Simulation summary

MgCd$_3$S$_3$Te (Pmn2$_1$) was studied in DFT-PBEsol (remark: doubtful: two programs disagree under PBEsol), where its cell volume equals 420.7 Å³ and its number of atoms in the cell equals 16.

Within DFT (r2SCAN), Sn$_2$Ge$_3$Se$_2$Te$_3$ (Cm) is found to have a cell volume of 568.4 Å³, a number of formula units Z of 2 and a volume per atom of 28.42 Å³.

Within DFT (r2SCAN), Mn$_2$Ag (I4/mmm) is found to have a cell volume of 94.14 Å³, a number of atoms in the cell of 6 and a volume per atom of 15.69 Å³.

Within DFT-PBEsol, GaAlO3 (Pmn21) is found to have a cell volume (Z = 2) of 141.9 Å³.

Within AM05, Ni$_2$Cu (P$\bar{3}$m1) is found to have a cell volume of 31.77 Å³ and a number of atoms in the cell of 3.

Within DFT (r2SCAN), BaCdBiF (P4/nmm) is found to have a cell volume of 215.7 Å³ and a number of atoms in the cell of 8.

Within r2SCAN+U, β-CrPO$_4$ (Cmcm) is found to have a cell volume of 247.7 Å³ and a number of formula units Z of 4.

Within DFT (r2SCAN), YCo9Si4 (I4/mcm) is found to have a cell volume (Z = 4) of 674.8 Å³.

Within hybrid DFT (HSE06), Ga4SnO8 (C2/m) is found to have a cell volume (26 atoms) of 300.6 Å³.

V$_2$TlO$_5$ (Pmn2$_1$) was studied in PBE+U, where its cell volume equals 263.8 Å³ and its number of formula units Z equals 2.

Within DFT (LDA), Co7Cu (Fm-3m) is found to have a cell volume of 324.5 Å³ and a number of atoms in the cell of 32.

Within PET-OMat-S (machine-learned potential), Hf3Ru2NiGa2Al (Amm2) is found to have a cell volume of 296.0 Å³, a number of atoms in the cell of 18 and a volume per atom of 16.44 Å³.

CrMoN$_2$ (P$\bar{3}$m1) was studied in DFT-PBEsol (remark: doubtful), where its cell volume equals 35.55 Å³ and its number of formula units Z equals 1.

Within DFT (r2SCAN), Ni$_3$AgCuGa$_3$ (Pmm2) is found to have a cell volume (Z = 1) of 104.0 Å³.

Ta5V (P2/m) was studied in PET-OMat-S (machine-learned potential), where its cell volume (Z = 1) equals 105.3 Å³.

Within PET-OMat-S (machine-learned potential), KAuS$_3$ (C2/c) is found to have a cell volume of 581.2 Å³ and a number of formula units Z of 4.

RhVO$_4$ (Cmmm) was studied in DFT (r2SCAN), where its cell volume equals 120.4 Å³ and its number of atoms in the cell equals 12.

AlPoI (P21/c) was studied in r2SCAN+rVV10, where its cell volume (12 atoms) equals 447.7 Å³.

Within r2SCAN+rVV10, Ba$_2$PoI$_2$ (P$\bar{3}$m1) is found to have a cell volume of 240.2 Å³ and a number of atoms in the cell of 5.

Within r2SCAN+rVV10, Cs5H2F3 (C2/m) is found to have a cell volume (Z = 2) of 584.0 Å³.

La$_3$YO (Pm$\bar{3}$m) was studied in DFT-PBEsol, where its cell volume (5 atoms) equals 132.2 Å³ and its volume per atom equals 26.43 Å³.

Li$_3$BaCaPN$_4$ (P2$_1$) was studied in PBE0, where its cell volume equals 261.8 Å³, its number of formula units Z equals 2 and its volume per atom equals 13.09 Å³.

ZnAlNOF$_6$ (P3) was studied in r2SCAN+D3, where its cell volume (Z = 1) equals 130.1 Å³.

Within r2SCAN+rVV10, K$_2$Pt$_2$Te (Fmmm) is found to have a cell volume of 555.2 Å³, a number of formula units Z of 4 and a volume per atom of 27.76 Å³.